DFT results

crystal	space group	theory	MCIA on diamond(001) (strain ≤ 2%) [Å²]	epitaxial strain on diamond(001) (best simple lattice match) [%]
YTa2N4	Pnma	DFT-r2SCAN	171	18.7